{"formula": "MnCo3As4", "sg": "P2/m", "xc": "r2SCAN meta-GGA", "stiffness coefficient c46 [GPa]": -4.2}
{"formula": "potassium promethium bismuth selenide (K3PmBi2Se6)", "sg": "C2/m", "xc": "r2SCAN+rVV10", "mean atomic volume [Å³ per atom]": 30.0}
{"formula": "LaMg2NbN4", "sg": "Pmn21", "case": "Mg on La's site, in the growth that favours it most", "xc": "r2SCAN with HSE06 band edges", "remark": "further charges may be stable", "E_f(q = 0, E_F = E_VBM) [eV]": 2.46, "E_f(q = -1, E_F = E_VBM) [eV]": 2.81}
{"formula": "Ti-Pt-Cu compound Ti2Pt3Cu3", "sg": "R32", "xc": "r2SCAN meta-GGA", "remark": "metallic, and in good metals electrons carry most of the heat", "K/μ": 3.02, "longitudinal wave speed c_L [km/s]": 4.54, "shear-wave speed c_s [km/s]": 2.17, "Debye-averaged speed of sound [km/s]": 2.45, "θ_Debye [K]": 300, "glass limit of κ_lat [W m⁻¹ K⁻¹]": 0.84}
{"formula": "Sc-Zr-Ni-Al compound Sc2ZrNi3Al3", "sg": "Amm2", "xc": "r2SCAN meta-GGA", "stiffness coefficient c44 [GPa]": 63.6, "stiffness coefficient c55 [GPa]": 86.3, "stiffness coefficient c66 [GPa]": 82.8}
{"formula": "Ca-Pt-Ga compound CaPtGa6", "sg": "P4/mmm", "xc": "PET-OMAD-S (machine-learned potential)", "lowest zone-center optical phonon frequency (negative if imaginary) [cm⁻¹]": 52.86}
{"formula": "rubidium lithium silver fluoride (Rb3Li2AgF9)", "sg": "P-3m1", "xc": "r2SCAN meta-GGA", "E_f [eV per atom]": -2.41}
{"formula": "cubic Laves phase SmRh2", "xc": "MS2", "remark": "4f moments left out", "magnetic moment per atom [Bohr magnetons per atom]": 0.00, "experiment": "saturation moment per atom = 0.177 μB (cubic Laves)"}
{"formula": "Y6Sb3AsS2", "sg": "C2/m", "xc": "r2SCAN+rVV10", "reflectivity for light of wavelength 450 nm [%]": 35, "reflectivity for light of wavelength 550 nm [%]": 31, "reflectivity for light of wavelength 633 nm [%]": 32, "reflectivity for light of wavelength 650 nm [%]": 32}
{"formula": "Cr-Co-Ni compound CrCo4Ni", "sg": "P4/mmm", "xc": "r2SCAN meta-GGA", "mean Bader effective charge Q_B of Cr [e]": 0.44, "mean Bader effective charge Q_B of Co [e]": -0.08, "mean Bader effective charge Q_B of Ni [e]": -0.14}
{"formula": "BiMgO(PO4)", "sg": "P2_1/c", "case": "at 300 K", "xc": "r2SCAN meta-GGA", "median free path of the heat carriers [nm]": 43, "median group velocity of heat-carrying phonons [km/s]": 2.7, "median lifetime of the phonons responsible for heat conduction [ps]": 14}
{"formula": "RhTi2Se6", "sg": "C2/m", "xc": "r2SCAN+rVV10", "density of electronic states at ε_F [per eV per atom]": 0.24}
{"formula": "ReOBr4", "sg": "I4/m", "xc": "r2SCAN+rVV10", "density of electronic states at ε_F [per eV per atom]": 0.35}
{"formula": "strontium aluminum oxide (Sr2Al2O5)", "sg": "Ima2", "case": "O self-interstitial, in the growth that favours it most", "xc": "r2SCAN with HSE06 band edges", "remark": "further charges may be stable", "ΔH_f (E_F = E_VBM + E_g/2) [eV]": -1.11}
{"formula": "MgP2O6", "sg": "C2/c", "case": "vacant Mg site, site 4c at 0.25 0.25 0, in the growth that favours it most", "xc": "r2SCAN with HSE06 band edges", "remark": "further charges may be stable", "E_f(q = +2, E_F = E_VBM) [eV]": 4.70, "E_f(q = -1, E_F = E_VBM) [eV]": 5.14, "E_f(q = -2, E_F = E_VBM) [eV]": 8.24}
{"formula": "lanthanum palladium platinum silicide (La2PdPt3Si4)", "sg": "P-4m2", "xc": "r2SCAN meta-GGA", "shear modulus μ [GPa]": 60.5, "Young's modulus [GPa]": 160, "Poisson coefficient": 0.32, "volumetric mass density [g/cm^3]": 9.82, "bulk modulus B [GPa]": 148, "Ranganathan–Ostoja-Starzewski anisotropy index": 0.58}